DFT results

r2SCAN meta-GGA gives KLuO2 in P6_3/mmc a lowest optical phonon frequency at Γ (imaginary shown as negative) of 42.34 cm-1.

r2SCAN meta-GGA gives Y2HgO4 in C2/m a 4d-projected electron count per Y site in the occupied bands of 1.2, an Y 4d-band center vs. VBM (occupied states) of -2.24 eV, a 5d-projected electron count per Hg site in the occupied bands of 9.6, a Hg 5d-band center vs. VBM (occupied states) of -6.03 eV, a 2p-projected electron count per O site in the occupied bands of 5.0 and an O 2p-band center vs. VBM (occupied states) of -1.66 eV.

DFT (PBEsol) gives Hf7Rh6 in R-3m an E_form of -0.7 eV/atom.

r2SCAN meta-GGA predicts that Ga2PN in P4/mmm (+2.4% (001) biaxial strain, out-of-plane dimension fixed) (remark: doubtful) has a lowest optical phonon frequency at Γ (imaginary shown as negative) of -276.9 cm-1.